Simulation summary

According to r²SCAN+U, scaled to measurement, ordered Mg₀.₂₅Zn₀.₇₅S (space group P4̄3m, cubic) has a photoluminescence (PL) emission energy of divalent manganese from r2SCAN with a Hubbard U correction of 2.20 eV.